Computed values

## Ge substituting for Si at the SiO₂/4H-SiC(0001) interface, 1.74 x 10^14 cm^-2
HSE06 results
remark: energies inside the oxide are probably several eV too high; an idealized interface; this method failed its lab check
energy cost of moving the impurity from the main interface site to an Si site deep inside the 4H polytype of SiC: 0.12 eV
relative energy of the substitutional impurity on the Si site in the third atomic layer of 4H-SiC, referenced to the main interface site: 0.00 eV
energy at the Si site in bulk SiO₂ relative to the main interface site: 2.56 eV

## Te_Si at the TiSi(001)/Si(111) interface, 1.95 x 10^14 cm^-2
r2SCAN results
remark: the contact is strongly strained; a lone dopant may differ; an idealized interface; this method failed its lab check
energy at the Si site in bulk TiSi relative to the main interface site: 1.17 eV

## H in an interstitial site at the interface between TiN(111) and the GaN(101̄0) substrate, 3.03 x 10^14 cm^-2
HSE06 results
remark: the contact is strongly strained; a lone dopant may differ; an idealized interface; the same calculation in r2SCAN failed its lab check on Si and Ge
interstitial site energy in the bulk-like region of GaN, referenced to the main interfacial site: 4.30 eV
energy of an interstitial at the interface relative to the main interface site: 0.00 eV
interstitial site energy in the bulk-like region of TiN, referenced to the main interfacial site: 3.39 eV

## Sb substituting for Si at the C54-TiSi₂(311)/Si(111) interface, 1.3 x 10^14 cm^-2
HSE06 results
remark: the contact is strongly strained; an idealized interface; the same calculation in r2SCAN failed its lab check
E(Si site, interior of Si) − E(main interface site): 0.92 eV
site energy when replacing a host atom in the third silicon atomic layer, with the main interface site taken as zero: 0.28 eV
energy at the substitutional site in the second Si atomic layer relative to the main interface site: 0.00 eV
ΔE(X_Si, bulk C54-TiSi₂), referenced to the main interface site: 0.47 eV